Computed values

Compound  Symmetry  Method  Result
Na2InPuTe4  P2/m, No. 10  r²SCAN+rVV10  conventional cell volume (Z = 1) 249.7 Å³
AlMo  Cmmm, No. 65  PET-OMAD-S (machine-learned potential)  cell volume V (Z = 2) 59.56 Å³
GaN  P63/mmc, No. 194  PET-MAD-S 1.6+D3(BJ) (machine-learned potential)  unit cell volume 38.20 Å³; number of formula units Z 2
NiTeO  P4/nmm, No. 129  DFT (PBEsol)  cell volume V (Z = 2) 104.0 Å³
CrIr2  C2/m, No. 12  BEEF-vdW  volume of the conventional unit cell (12 atoms) 163.7 Å³; volume per atom 13.65 Å³
CuNb2Sb3  P-4m2  DFT (PBEsol)  volume of the unit cell 115.8 Å³; number of formula units Z 1
Sc2IrO6  P321  DFT (r2SCAN)  volume of the conventional unit cell 315.4 Å³; number of atoms in the cell 27; volume per atom 11.68 Å³
Be3(PO4)2  Fdd2, No. 43  hybrid DFT (HSE06)  unit cell volume (Z = 8) 1032 Å³
ZrIrBe  Pmma, No. 51  DFT (r2SCAN)  unit cell volume (18 atoms) 260.1 Å³
SrInGa  Pnma, No. 62  MACE-MPA-0 (machine-learned potential)  unit cell volume (12 atoms) 325.2 Å³
CoPtCu  C2/m, No. 12  DFT (PBEsol)  unit cell volume (12 atoms) 150.0 Å³
rock-salt SrO  -  vdW-DF-cx  volume of the conventional unit cell 135.5 Å³; number of formula units Z 4; volume per atom 16.94 Å³
RhPd2AgIn4  R-3m, No. 166  DFT (r2SCAN)  unit-cell volume (hexagonal axes) 425.3 Å³; number of atoms in the cell 24
C28H40B2N8Ni  P-1, No. 2  r²SCAN+rVV10  unit cell volume (Z = 1) 645.4 Å³
Cd5Se4S  P3m1, No. 156  DFT (r2SCAN)  unit cell volume 562.0 Å³; number of formula units Z 2
Mn6Pt5Co  Pmmm, No. 47  PET-OMat-S (machine-learned potential)  conventional cell volume 174.5 Å³; number of atoms in the cell 12
cubic SrHfO3  Pm-3m  DFT (PBEsol)  unit-cell volume (Z = 1) 69.66 Å³
LaY2Si2Te  Pmmn  DFT (r2SCAN)  cell volume 311.3 Å³; number of atoms in the cell 12
LiInTe2  P-4m2, No. 115  r²SCAN+rVV10  volume of the unit cell (4 atoms) 129.8 Å³; volume per atom 32.46 Å³
Hf2FeSi2  C2/m, No. 12  DFT (r2SCAN)  volume of the unit cell 313.0 Å³; number of atoms in the cell 20
BaNi2Ge2  I4/mmm, No. 139  r²SCAN+rVV10  unit-cell volume 199.3 Å³; number of atoms in the cell 10
TmNiB4  Pbam  DFT (r2SCAN)  volume of the conventional unit cell (Z = 4) 223.7 Å³
La5SbTe5  C2/m  r²SCAN+rVV10  cell volume 807.8 Å³; number of atoms in the cell 22
Rb2Au  Fm-3m, No. 225  DFT (r2SCAN)  cell volume V 570.6 Å³; number of atoms in the cell 12